Simulation summary

When greenockite (CdS) (temperature: 300, mass of: Cd, mass: 65.4) is calculated with Boltzmann equation in r²SCAN, with Cd's mass set to 65.4, the relative coherence contribution to the lattice thermal conductivity at room temperature (BTE, r2SCAN, one element's mass changed) is 0.39 %, the 4-phonon to total scattering rate ratio τ_4ph⁻¹/τ_tot⁻¹ for heat-carrying modes with one element's mass rescaled (phonon BTE, r2SCAN, 300 K) is 38.7 %, the κ-weighted median phonon MFP at room temperature with mass substitution on one element (Boltzmann transport, r2SCAN meta-GGA) is 137.2 nm, the κ_ph,a (300 K, r2SCAN BTE, modified mass for one atomic species) is 15.11 W m⁻¹ K⁻¹, the κ_L along b at room temperature (r2SCAN, phonon BTE, modified mass for one element) is 15.11 W m⁻¹ K⁻¹ and the r²SCAN Boltzmann transport lattice thermal conductivity κ_lat along c at room temperature with an artificial mass for one element is 16.82 W m⁻¹ K⁻¹.

When rhombohedral Ag6F12Tl [R-3] is calculated with r2SCAN, the J_s is 0.12 T.

When tetragonal Ga2SnZn2 [I4/mmm] is calculated with r2SCAN, the Zn 3d projected DOS at the Fermi level (states/eV per Zn atom) is 0.010, the Ga 4s projected DOS at the Fermi level (states/eV per Ga atom) is 0.071, the Ga 4p projected DOS at the Fermi level (states/eV per Ga atom) is 0.32, the Sn 5s projected DOS at the Fermi level (states/eV per Sn atom) is 0.11 and the Sn 5p projected DOS at the Fermi level (states/eV per Sn atom) is 0.34.

When RhPt2Ga8 [C2/m] is calculated with r2SCAN, the DOS at the Fermi level is 0.31 per eV per atom.

When orthorhombic B4Mg [Pnma] is calculated with HSE06+SOC, the intrinsic thermopower at 600 K is 99 uV/K and the intrinsic thermopower at 900 K is 54 uV/K.

When monoclinic Se6Ta2Zr [C2/m] is calculated with r²SCAN+rVV10, the Ta NQCC (absolute value) is 1231 MHz and the maximum tantalum nuclear quadrupole resonance (NQR) frequency is 262 MHz.

When monoclinic Bi6Ca2In [C2/m] is calculated with r²SCAN+rVV10, the ⟨q_Bader⟩(Ca) is 1.35 e, the ⟨q_Bader⟩(In) is -0.10 e and the ⟨q_Bader⟩(Bi) is -0.43 e.

We ran r2SCAN on orthorhombic In2IrLa [Cmcm] and found that its L* (CIELAB colour) is 76, its a* coordinate in CIELAB color space is 0.00, its CIELAB yellow-blue coordinate b* is 0.00 and its chroma (C*_ab) is 1.

We ran HSE06 on orthorhombic Cs2PdSTe [Imm2] and found that its calculated electronic band gap is 1.88 eV.

When hexagonal Ge3Rh6SiSr [P-6m2] is calculated with r2SCAN, the second-order elastic constant C11 is 289 GPa, the second-order elastic constant C12 is 117 GPa, the second-order elastic constant C13 is 144 GPa, the second-order elastic constant C33 is 266 GPa and the second-order elastic constant C44 is 102 GPa.

When orthorhombic AgIn2MgTe4 [Fmm2] is calculated with r²SCAN+rVV10, the second-order elastic constant C44 is 18.6 GPa, the second-order elastic constant C55 is 14.5 GPa and the second-order elastic constant C66 is 10.1 GPa.

We ran r2SCAN on tetragonal Hf2NiRuSb2 [I-42d] and found that its highest polar longitudinal optical phonon frequency is 254 1/cm.

We ran r2SCAN on orthorhombic Mg2PtSc [Cmcm] and found that its calculated electronic band gap is 0.00 eV.

When monoclinic Bi3LaSe6 [P21/m] is calculated with r²SCAN+rVV10, the mean atoms-in-molecules (AIM) basin volume for La is 21.7 Å³, the mean atoms-in-molecules (AIM) basin volume for Bi is 24.4 Å³ and the mean atoms-in-molecules (AIM) basin volume for Se is 32.9 Å³.

When monoclinic CsLiPuS3 [P21/m] is calculated with r²SCAN+rVV10, the effective mass of holes in the b direction is 0.44 m_e and the m*_h (2° off [101]) is 6.6 m_e.

When monoclinic MoRu2 [C2/m] is calculated with r2SCAN, the bare conduction-electron plasma energy E_p is 5.68 eV, the minimum unscreened plasma energy over polarizations is 5.08 eV, the lowest plasmon energy is 11.06 eV, the −ε′/ε″ (633 nm) is 0.05, the total solar absorptance of an opaque surface is 30 % and the T_vis of a 10 nm film is 10 %.